FrFePO4·6H2O [Imm2] was studied in r²SCAN+U, where its cell volume (Z = 2) equals 511.5 Å³.
Within PET-MAD-S 1.6 (machine-learned potential), GaAl2P2Sb [#156] is found to have a cell volume (6 atoms) of 138.5 Å³ and a volume per atom of 23.09 Å³.
Within SevenNet-0 (machine-learned potential), CaTiSeO6 [#149] is found to have a cell volume (9 atoms) of 111.6 Å³.
Within DFT (PBEsol), Sr3Zr2O7 [I4/mmm] is found to have a cell volume of 355.8 Å³ and a number of formula units Z of 2.